{"formula": "Fr3IrH6", "sg": "Fm-3m", "xc": "r2SCAN meta-GGA", "⟨q_Bader⟩(Fr) [e]": 0.79, "⟨q_Bader⟩(Ir) [e]": 0.12, "⟨q_Bader⟩(H) [e]": -0.42}
{"formula": "Ba3ZrTi2O9", "sg": "Pmm2", "case": "+1% biaxial strain in the (010) plane", "xc": "HSE06 hybrid DFT", "theoretical smallest valence-to-conduction band gap at the same k-point [eV]": 4.042}
{"formula": "Ta4InGeC2", "sg": "P-6m2", "xc": "r2SCAN meta-GGA", "real part of the dielectric constant at a wavelength of 633 nm": 3.1, "ε″(633 nm)": 17}
{"formula": "Cu3Au-type NbIr3(110)/α-GaGeTe(0001) contact", "xc": "r²SCAN+rVV10 with HSE06 band edges", "remark": "this method failed a lab check: a barrier's change between two metals on one substrate", "barrier height ΦBn [eV]": 0.501, "barrier height ΦBp [eV]": 0.303}
{"formula": "CsYbBr3", "sg": "Pm-3m", "xc": "r²SCAN+rVV10", "formation enthalpy [eV per atom]": -2.18}
{"formula": "(100)-oriented cubic Ti2C surface", "case": "Ti2C termination above Ti2C", "xc": "r2SCAN meta-GGA", "vacuum work function [eV]": 3.80}
{"formula": "CaCuO2", "sg": "P4/mmm", "xc": "r2SCAN meta-GGA", "formation enthalpy [eV per atom]": -2.00}
{"formula": "Sr2AuSn6", "sg": "Amm2", "xc": "r2SCAN meta-GGA", "plasma frequency [eV]": 4.44, "√⟨v_F²⟩ [×10⁵ m/s]": 8.10, "product of resistivity and mean free path [×10⁻¹⁶ Ω m²]": 21.9, "ωp,min [eV]": 1.55, "maximum plasma energy ħω_p [eV]": 5.51, "ρλ along the most favorable axis [×10⁻¹⁶ Ω m²]": 14.3}
{"formula": "Rb2KWO3F3", "sg": "Fmm2", "xc": "r2SCAN meta-GGA", "energy above hull (E_hull) [meV atom⁻¹]": 77, "cohesive energy Ec [eV per atom]": 4.82, "ρ_calc [g/cm3]": 4.61, "heat of formation with spin-orbit effects included [eV per atom]": -2.666}
{"formula": "La3SbS6", "sg": "Cmc21", "case": "Sb on the La site, at (0.19, 0.4, 0.08) on the 8b Wyckoff position", "xc": "r²SCAN+rVV10 with HSE06 band edges", "remark": "further charges may be stable", "E(2+/+) - E_VBM [eV]": 0.23, "E_CBM - E(2+/+) [eV]": 1.75, "E(+/0) - E_VBM [eV]": 0.29, "E_CBM - E(+/0) [eV]": 1.70}
{"formula": "Y4RuAl12", "sg": "Im-3m", "xc": "r2SCAN meta-GGA", "elastic shear modulus [GPa]": 59.2, "Young modulus [GPa]": 146, "Poisson coefficient": 0.23, "ρ_calc [g/cm3]": 4.05, "bulk modulus under hydrostatic loading [GPa]": 90.0, "universal elastic anisotropy index": 0.00}
{"formula": "hexagonal TaS2(0001)/tetragonal BaAl2Te4(100) contact", "xc": "r²SCAN+rVV10 with HSE06 band edges", "remark": "this method failed a lab check: a barrier's change between two metals on one substrate", "barrier height ΦBn [eV]": 1.81, "barrier height ΦBp [eV]": 0.203}
{"formula": "CaAs2", "sg": "Cmcm", "xc": "DFT (PBEsol)", "formation enthalpy [eV per atom]": -0.73}
{"formula": "SrRhAsO6", "sg": "P312", "xc": "r2SCAN meta-GGA", "energy above hull (E_hull) [meV atom⁻¹]": 89, "cohesive energy Ec [eV per atom]": 4.64, "ρ_calc [g/cm3]": 5.07}
{"formula": "R3m NiS(02-21) on R-3m Bi2Se3(0001)", "xc": "r²SCAN+rVV10", "shortest film–substrate distance [Å]": 2.32, "interface dipole [eV]": 0.48}
{"formula": "Na5Fe3F14", "sg": "P21/c", "xc": "r²SCAN+U", "μ0M [T]": 0.21, "experiment": "Na5Fe3F14 (γ, P42212): saturation moment per atom 0.226 μB (powder, extrapolated to 0 K)"}
{"formula": "MgZn7SSe7", "sg": "P3m1", "xc": "HSEsol+SOC", "theoretical bandgap energy [eV]": 2.24}
{"formula": "Ti5Co2", "sg": "C2/c", "xc": "r2SCAN meta-GGA", "interband contribution to ε2 at 3 eV": 24, "interband contribution to ε2 at 5 eV": 8.3}
{"formula": "Tl3PmTb2S6", "sg": "C2/m", "xc": "r²SCAN+rVV10 shifted to the HSE06 gap", "remark": "4f levels left out", "theoretical energy difference ΔE (absorption onset minus band gap) [eV]": 0.86, "energy at which direct absorption first reaches 10 per micrometre [eV]": 3.70, "direct absorption coefficient at 589 nm [per μm]": 0.00, "ideal solar cell efficiency for a 0.5 μm thick absorber with direct absorption only [%]": 2.6}
{"formula": "TaFe2Al5", "sg": "I4/mmm", "xc": "r2SCAN meta-GGA", "largest sphere-integrated spin magnetic moment [μB]": 2.12}
{"formula": "PrNi9Si2", "sg": "I41/amd", "xc": "r2SCAN meta-GGA", "formation enthalpy [eV per atom]": -0.43}
{"formula": "Ti4GeN2", "sg": "Cmcm", "xc": "r2SCAN meta-GGA", "3d-projected local density of states at the Fermi level per eV per titanium atom": 0.72, "4s-projected local density of states at the Fermi level per eV per germanium atom": 0.005, "4p-projected local density of states at the Fermi level per eV per germanium atom": 0.12, "2p-projected local density of states at the Fermi level per eV per nitrogen atom": 0.051}
{"formula": "cubic perovskite TlNiF3", "case": "ε_biax = +2% in the (110) plane", "xc": "r2SCAN meta-GGA", "total magnetic moment per atom [μB/atom]": 0.00, "experiment": "unstrained TlNiF3 (6H, P63/mmc): saturation moment per atom 0.084 μB (77 K)"}
{"formula": "Sc4SiSe2S", "sg": "P2/m", "xc": "r2SCAN meta-GGA", "plasma frequency [eV]": 3.88, "√⟨v_F²⟩ [×10⁵ m/s]": 5.44, "product of resistivity and mean free path [×10⁻¹⁶ Ω m²]": 18.6, "ωp,min [eV]": 3.27, "maximum plasma energy ħω_p [eV]": 4.34, "ρλ along the most favorable axis [×10⁻¹⁶ Ω m²]": 15.5}